First-principles data

crystal; space group; theory; result
Hf5Co2Ni10; Imm2; DFT (r2SCAN); "volume of the conventional unit cell 469.9 Å³; number of formula units Z 2"
thallium lead iodide; R-3; hybrid DFT (HSE06); volume of the conventional unit cell (hexagonal axes, 30 atoms) 1444 Å³